Computed values

BeSnP2 [I-42d] was studied in a search for surface states (r2SCAN) (remark: may differ on a face or cut of like energy), where its theoretical reach of empty surface states into the gap equals 0.41 eV, its theoretical reach of filled surface states into the gap equals 0.00 eV and its theoretical part of the gap that surface states fill equals 0.41 eV.

CdSiAs$_2$ [Pca2$_1$] was studied in a search for surface states (r2SCAN) (remark: may differ on a face or cut of like energy), where its theoretical reach of empty surface states into the gap equals 0.18 eV, its theoretical reach of filled surface states into the gap equals 0.00 eV and its theoretical part of the gap that surface states fill equals 0.18 eV.

Within a search for surface states (r2SCAN), SnPb$_6$O$_8$ [F$\bar{4}$3m] is found to have a theoretical reach of empty surface states into the gap of 0.00 eV, a theoretical reach of filled surface states into the gap of 0.27 eV and a theoretical part of the gap that surface states fill of 0.27 eV.

Within a search for surface states (r2SCAN), Lu$_4$Ba$_3$O$_9$ [R3] (remark: a learned potential puts a cut that couldn't be used 0.43 J/m² lower) is found to have a theoretical reach of empty surface states into the gap of 0.53 eV, a theoretical reach of filled surface states into the gap of 0.22 eV and a theoretical part of the gap that surface states fill of 0.75 eV.